Calculations on electrons in the conduction band of Sr3Sc2TeO9 (space group P-3m1, trigonal) with HSE06 with spin–orbit coupling yield a max. power factor/τ (T = 300 K) of 12 ×10¹⁰ W/(m K² s), a max. power factor/τ (T = 600 K) of 17 ×10¹⁰ W/(m K² s) and a max. power factor/τ (T = 900 K) of 18 ×10¹⁰ W/(m K² s).
Calculations on electrons in BaO (space group P63/mmc) with HSE06 with spin–orbit coupling yield a maximum PF/τ at 300 K with a Seebeck coefficient of at least 100 μV/K in magnitude of 2.8 ×10¹⁰ W/(m K² s), a maximum PF/τ at 600 K with a Seebeck coefficient of at least 100 μV/K in magnitude of 21 ×10¹⁰ W/(m K² s) and a maximum PF/τ at 900 K with a Seebeck coefficient of at least 100 μV/K in magnitude of 47 ×10¹⁰ W/(m K² s).
With HSE06 with spin–orbit coupling, we obtain for holes in the valence band of Al2SbP (space group I-42d, tetragonal) a max. power factor/τ (T = 300 K) of 11 ×10¹⁰ W/(m K² s), a max. power factor/τ (T = 600 K) of 36 ×10¹⁰ W/(m K² s) and a max. power factor/τ (T = 900 K) of 62 ×10¹⁰ W/(m K² s).
Calculations on holes in the valence band of Sc2TiO5 (space group Cmc21, orthorhombic) with HSE06 with spin–orbit coupling yield a max. power factor/τ (T = 300 K) of 11 ×10¹⁰ W/(m K² s), a max. power factor/τ (T = 600 K) of 26 ×10¹⁰ W/(m K² s) and a max. power factor/τ (T = 900 K) of 35 ×10¹⁰ W/(m K² s).
Calculations on holes in the valence band of layered perovskite Sr2Nb2O7 (space group Cmc21, orthorhombic) with HSE06 with spin–orbit coupling yield a max. power factor/τ (T = 300 K) of 12 ×10¹⁰ W/(m K² s), a max. power factor/τ (T = 600 K) of 21 ×10¹⁰ W/(m K² s) and a max. power factor/τ (T = 900 K) of 29 ×10¹⁰ W/(m K² s).
With HSE06 with spin–orbit coupling, we obtain for holes in the valence band of FeSi-type PtGa a max. power factor/τ (T = 300 K) of 6.7 ×10¹⁰ W/(m K² s), a max. power factor/τ (T = 600 K) of 21 ×10¹⁰ W/(m K² s) and a max. power factor/τ (T = 900 K) of 37 ×10¹⁰ W/(m K² s).
With r2SCAN with spin–orbit coupling, we obtain for electrons in the conduction band of SbSiTe3 (space group R-3, rhombohedral) (remark: The undoped crystal's own electrons and holes change the coefficient by 10 μV/K or more up to 10¹⁸ per cm³ at 600 K and up to 10¹⁹ at 900 K, and the second set's often at heavier doping and lower temperature too. Those values hang on the gap, and on giving electrons and holes the same relaxation time. r2SCAN usually makes a gap too narrow. HSE06 gives these bands a gap of 0.66 eV) a max. power factor/τ (T = 300 K) of 12 ×10¹⁰ W/(m K² s), a max. power factor/τ (T = 600 K) of 29 ×10¹⁰ W/(m K² s) and a max. power factor/τ (T = 900 K) of 40 ×10¹⁰ W/(m K² s).
With HSE06 with spin–orbit coupling, we obtain for electrons in Cu2CdGeSe2S2 (space group Fmm2) a max. power factor/τ (T = 300 K) of 1.8 ×10¹⁰ W/(m K² s), a max. power factor/τ (T = 600 K) of 7.3 ×10¹⁰ W/(m K² s) and a max. power factor/τ (T = 900 K) of 16 ×10¹⁰ W/(m K² s).